DFT results

Calculations on CaAlSbO4 (P21/c) with r2SCAN meta-GGA yield a magnetic moment of 0.00 μB/formula unit.
With optB86b-vdW, we obtain for KTlCl2 (P4/nmm) a net magnetic moment of 0.00 μB/formula unit.
Calculations on Ga₃Pd₂Fe₄Ti₃ (P3̄m1) with r2SCAN meta-GGA yield a total spin moment of 0.00 μB/formula unit.
Calculations on AlCr₄ (I4/mmm) with r2SCAN meta-GGA yield a total magnetic moment of 0.00 μB/formula unit.
Calculations on Mg₂Y₇H₁₀ (I4/mmm) with r2SCAN meta-GGA yield a total spin moment of 0.00 μB per formula unit.
Calculations on Ho14Ni3Ga3 (P42/nmc) with r2SCAN meta-GGA (remark: 4f moments left out) yield a magnetic moment per formula unit of 0.00 μB.
Calculations on VNbMn₂O₈ (P2/m) with DFT (PBEsol) (remark: another spin order may be lower) yield a magnetic moment per formula unit of 6.58 μB.
With r2SCAN meta-GGA, we obtain for YAgNa₂Cl₆ (R3̄) a magnetic moment per formula unit of 0.00 μB.
Calculations on Ni₃MoTi₄ (Pmmm) with r2SCAN meta-GGA yield a magnetic moment of 0.00 μB/formula unit.
With r2SCAN meta-GGA, we obtain for NiYSr (Cmcm) a total spin moment of 0.00 μB/formula unit.
Calculations on Os₂La₂I (P6₃/mmc) with r2SCAN+rVV10 (remark: the magnetic order is undecided) yield a magnetic moment of 0.00 μB per formula unit.
With DFT (PBE), we obtain for InSb₂S₄Cl (C2/m) a total magnetic moment of 0.00 μB/formula unit.